* tetragonal Cd2NiO4 (P4_122), temperature: 300: r2SCAN+U lattice thermal conductivity along the c axis at 300 K (BTE, r2SCAN+U) 4.46 W/m·K